Calculated properties

Q: What does PET-OMat-S (machine-learned potential) give for AgBr in Fm-3m?
A: The volume of the conventional unit cell is 199.0 Å³ and the number of formula units Z is 4.

Q: What does PBEsol give for Sc3BiO4S2 in Amm2?
A: The unit cell volume is 294.4 Å³, the number of atoms in the cell is 20 and the volume per atom is 14.72 Å³.

Task: estimate the PET-OMat-S (machine-learned potential) result for CsSnI2Br perovskite in P4/mmm.
Answer: unit-cell volume (5 atoms) 234.7 Å³

Q: What does r²SCANh give for TlTaO3 in Pm-3m?
A: The cell volume is 65.70 Å³ and the number of atoms in the cell is 5.

Q: What does PBEsol give for Hf2PdTe6 in R-3?
A: The volume of the conventional unit cell (hexagonal axes) is 761.7 Å³ and the number of atoms in the cell is 27.

Q: What does r2SCAN give for chalcopyrite AgGaTe2?
A: The unit cell volume is 491.2 Å³ and the number of formula units Z is 4.

Task: estimate the LDA result for Hf2Se3Te in P-3m1.
Answer: cell volume 295.3 Å³ and number of atoms in the cell 12

Q: What does EAM (force field) give for FeCo in Pm-3m?
A: The unit-cell volume is 22.75 Å³ and the number of atoms in the cell is 2.

Task: estimate the r²SCAN+D4 result for YCI in C2/m.
Answer: conventional cell volume 298.7 Å³ and number of formula units Z 4

Task: estimate the PBEsol result for hcp Sc in P63/mmc.
Answer: volume of the unit cell (2 atoms) 47.18 Å³

Q: What does r²SCAN+rVV10 give for TlCdF3 in I4/mcm?
A: The cell volume is 331.6 Å³ and the number of atoms in the cell is 20.

Task: estimate the PBEsol result for Cs3RhF6 in R-3.
Answer: unit-cell volume (hexagonal axes) 628.7 Å³, number of atoms in the cell 30 and volume per atom 20.96 Å³